DFT results

## AlO6Ta2 in P4_2/mnm, (001)-oriented surface, TaO2 termination above AlO2, from the bulk band edges
r²SCAN results
surface electron affinity (EA): 4.4 eV

## Al2CuRu3 in P3m1
r²SCAN results
product of resistivity and electron mean free path along the c direction: 15.08 10⁻¹⁶ Ω m²